Task: estimate the r2SCAN+U result for Fe₂O₈Sr₃Y (Cm).
Answer: conduction-band density-of-states effective mass 0.88 m_0, N_C (300 K) 2.1e+19 cm^-3, energy separation to the next conduction band of the same spin 4.68 eV, energy separation to the opposite-spin conduction band minimum 0.74 eV, hole eff. mass 3.2 m_0 and effective hole mass for density of states calculations 2.6 m_0

Q: What does DFT (r2SCAN) give for BaCuGa (P6̄m2) (using the BaPdGa cell parameters)?
A: The mean nearest-neighbour distance is 2.868 Å and the average distance from the Cu site to its 3 nearest neighbors is 2.541 Å.

Task: estimate the DFT (r2SCAN) result for Cu₂O₅Sr₂ (Pbam).
Answer: EFG V_zz (Sr) -2.14 ×10²¹ V/m², Sr-site field-gradient asymmetry parameter 0.99, magnitude of the Sr quadrupole coupling constant 15.8 MHz, highest ν_NQR(Sr) 2.41 MHz, EFG V_zz (Cu) -8.95 ×10²¹ V/m² and Cu-site field-gradient asymmetry parameter 0.11

Q: What does DFT (r2SCAN) give for CdCuF₆Rb₂ (P4/mmm)?
A: The mean atomic volume is 15.3 Å3/atom.

Q: What does DFT (r2SCAN) give for BHf₂N₄Ti₃ (C2/m)?
A: The crystal density is 8.73 g/cm^3, the formation energy with respect to competing phases is 87 meV/atom, the E_coh per atom is 6.88 eV/atom and the electronic density of states at the Fermi level N(E_F) is 0.30 per eV per atom.

Q: What does HISS give for ordered Zr₂Fe₂Al₀.₅Ga₀.₅ (C2/m)?
A: The mean atomic volume is 15.8 Å3/atom.

Task: estimate the TASK result for BaSrCl4 (P4/mmm) (+2.4% biaxial strain in the (110) plane).
Answer: directionally averaged hole effective mass (harmonic mean) 1.237 m_0

Q: What does DFT (r2SCAN) give for NbSi₆Ta₂ (C222)?
A: The interband contribution to ε_2 at 3 eV is 23 and the interband contribution to ε_2 at 5 eV is 20.

Q: What does r2SCAN+rVV10 give for monolayer WSSe (S side down) on Ni(100)?
A: The work of separation without relaxation is 1.52 J/m^2, the vertical distance between the monolayer and the surface is 2.01 Å, the work function Φ of the contact is 5.05 eV and the E_vac(with sheet) − E_vac(without sheet) is -1.06 eV.

Q: What does PBEsol+SOC give for C₂InSnZr₄ (P6̄m2)?
A: The temperature coefficient of resistivity at 300 K is 0.39 % per K, the ρ(77 K) is 2.7 micro-ohm cm, the 8 nm wire resistivity at 300 K along the best of three axes is 27 micro-ohm cm, the current-weighted carrier mean free path ℓ (300 K) is 11 nm, the Drude momentum relaxation time at 300 K is 18 fs and the electronic thermal conductivity from the Wiedemann–Franz law at 300 K is 37 W/(m K).

Task: estimate the r2SCAN+SOC result for Ag2CdSnS4 (I-42m).
Answer: calculated band gap 0.62 eV

Task: estimate the DFT (r2SCAN) result for AuNi₂S₄V (P4̄2m) (using the AgNi₂VS₄ cell parameters).
Answer: mean nearest-neighbour distance 2.256 Å and average distance from the Au site to its 4 nearest neighbors 2.527 Å

Q: What does DFT (r2SCAN) give for F₆PdRb₂ (Fm3̄m)?
A: The 1D u_rms(Rb) at 298 K is 0.149 Å, the 1D u_rms(Pd) at 298 K is 0.123 Å and the 1D u_rms(F) at 298 K is 0.164 Å.

Q: What does r2SCAN+U give for LuVO3 (Pnma)?
A: The per cent change in a-axis length for a unit-cell volume change of 1 per cent is 0.22, the percent change in lattice parameter b per 1% change in volume is 0.39 and the percent change in lattice parameter c per 1% change in volume is 0.39.

Task: estimate the r2SCAN+rVV10 result for amorphous Ge31Se52Te17 (remark: a learned potential made the glass).
Answer: volumetric mass density 4.46 g/cm^3

Q: What does rVV10 give for C₁₄H₈S₆ (P2₁/c) (at 1 gigapascals) (remark: without LO-TO splitting)?
A: The highest-frequency Γ mode without LO–TO splitting is 3198 cm⁻¹.